Crystal & Space group & lab value & Functional & Result \\
\hline
filled skutterudite ThRu₄P₁₂ & - & - & r2SCAN meta-GGA & formation energy relative to the convex hull 0.0 meV/atom; cohesive energy E_c 5.00 eV per atom; theoretical density 6.36 g/cm^3; formation enthalpy with spin-orbit coupling -0.779 eV per atom \\
In₂HfF₆ & P3̄m1 & - & r2SCAN meta-GGA & formation energy relative to the convex hull 27 meV/atom; cohesive energy E_c 4.90 eV per atom; theoretical density 4.56 g/cm^3; formation enthalpy with spin-orbit coupling -3.069 eV per atom \\
Sn₃Se₂I₂ & C2/m & - & r²SCAN+rVV10 & formation energy relative to the convex hull 44 meV/atom; cohesive energy E_c 3.13 eV per atom; theoretical density 5.33 g/cm^3; formation enthalpy with spin-orbit coupling -0.439 eV per atom \\
Ra₂MnCl₆ & P2₁/c & - & r²SCAN+U+rVV10 & formation energy relative to the convex hull 2 meV/atom; theoretical density 4.56 g/cm^3; formation enthalpy with spin-orbit coupling -2.471 eV per atom \\
RbKNa₂Te₂ & P4mm & - & r²SCAN+rVV10 & formation energy relative to the convex hull 9 meV/atom; cohesive energy E_c 2.70 eV per atom; theoretical density 3.32 g/cm^3; formation enthalpy with spin-orbit coupling -1.192 eV per atom \\
double perovskite NaLa₂IrO₆ & - & - & r2SCAN meta-GGA & formation energy relative to the convex hull 0.0 meV/atom; cohesive energy E_c 5.82 eV per atom; theoretical density 7.31 g/cm^3; formation enthalpy with spin-orbit coupling -2.528 eV per atom \\
scandium oxysulphide & Fddd & - & r2SCAN meta-GGA & formation energy relative to the convex hull 79 meV/atom; cohesive energy E_c 6.60 eV per atom; theoretical density 3.69 g/cm^3 \\
AgCuCdGeSe4 & I-4 & - & r²SCAN+rVV10 & formation energy relative to the convex hull 13 meV/atom; cohesive energy E_c 3.31 eV per atom; theoretical density 5.75 g/cm^3 \\
γ-selenious anhydride & - & SeO2 (downeyite, P42/mbc): density 4.161 g/cm³ (X-ray) & r²SCAN+rVV10 & formation energy relative to the convex hull 0.0 meV/atom; cohesive energy E_c 3.55 eV per atom; theoretical density 4.42 g/cm^3 \\
K₂Cu₂MgCl₆ & C2/m & - & r²SCAN+rVV10 & formation energy relative to the convex hull 54 meV/atom; cohesive energy E_c 3.44 eV per atom; theoretical density 2.80 g/cm^3 \\
Cs4B2S5 & Cm & - & r²SCAN+rVV10 & formation energy relative to the convex hull 59 meV/atom; cohesive energy E_c 3.96 eV per atom; theoretical density 3.21 g/cm^3 \\
BaNiH₆ & R3̄m & - & r2SCAN meta-GGA & formation energy relative to the convex hull 0.0 meV/atom; cohesive energy E_c 2.93 eV per atom; theoretical density 3.84 g/cm^3 \\